Simulation summary

[r2SCAN] GaAl2N3 (Cc): Fröhlich coupling constant α for electrons = 0.611, binding energy of the electron polaron = 64 meV, polaron effective mass m*p (electron) = 0.31 m_e, hole–LO-phonon Fröhlich coupling αh = 1.54, hole polaron binding energy = 162 meV, hole-polaron mass m_pol = 2.0 m_e
[r2SCAN] Ba2InO6W (#225): bulk modulus B0 = 162 GPa